Computed values

Y2Ni3P (space group Fmmm) | r2SCAN | imaginary part of the dielectric constant due to interband transitions at 0.5 eV: 95 | imaginary part of the dielectric constant due to interband transitions at 0.75 eV: 56 | imaginary part of the dielectric constant due to interband transitions at 1 eV: 49 | imaginary part of the dielectric constant due to interband transitions at 1.25 eV: 36 | imaginary part of the dielectric constant due to interband transitions at 1.5 eV: 31 | imaginary part of the dielectric constant due to interband transitions at 2 eV: 20
Th$_{2}$YB$_{6}$C$_{3}$ (space group P6/mmm, #191) | r2SCAN | imaginary part of the dielectric constant due to interband transitions at 3 eV: 12 | imaginary part of the dielectric constant due to interband transitions at 5 eV: 8.4
Y2NiIr (space group Fm-3m) | r2SCAN | imaginary part of the dielectric constant due to interband transitions at 0.5 eV: 43 | imaginary part of the dielectric constant due to interband transitions at 0.75 eV: 40 | imaginary part of the dielectric constant due to interband transitions at 1 eV: 32 | imaginary part of the dielectric constant due to interband transitions at 1.25 eV: 17 | imaginary part of the dielectric constant due to interband transitions at 1.5 eV: 12 | imaginary part of the dielectric constant due to interband transitions at 2 eV: 9.5
HfPtZn (space group P-62m) | r2SCAN | imaginary part of the dielectric constant due to interband transitions at 0.5 eV: 90 | imaginary part of the dielectric constant due to interband transitions at 0.75 eV: 54 | imaginary part of the dielectric constant due to interband transitions at 1 eV: 24 | imaginary part of the dielectric constant due to interband transitions at 1.25 eV: 17 | imaginary part of the dielectric constant due to interband transitions at 1.5 eV: 14 | imaginary part of the dielectric constant due to interband transitions at 2 eV: 19
SnGaHf$_{4}$N$_{2}$ (space group P$\bar{6}$m2, #187) | r2SCAN | imaginary part of the dielectric constant due to interband transitions at 3 eV: 16 | imaginary part of the dielectric constant due to interband transitions at 5 eV: 7.0
HfZrZn (space group I4mm) | r2SCAN | imaginary part of the dielectric constant due to interband transitions at 3 eV: 17 | imaginary part of the dielectric constant due to interband transitions at 5 eV: 9.9
Cr3Si4 (space group I4/mmm) | r2SCAN | imaginary part of the dielectric constant due to interband transitions at 3 eV: 15 | imaginary part of the dielectric constant due to interband transitions at 5 eV: 21
Ag3ZnGa12 (space group P4/mmm) | r2SCAN | imaginary part of the dielectric constant due to interband transitions at 0.5 eV: 98 | imaginary part of the dielectric constant due to interband transitions at 0.75 eV: 52 | imaginary part of the dielectric constant due to interband transitions at 1 eV: 55 | imaginary part of the dielectric constant due to interband transitions at 1.25 eV: 52 | imaginary part of the dielectric constant due to interband transitions at 1.5 eV: 43 | imaginary part of the dielectric constant due to interband transitions at 2 eV: 22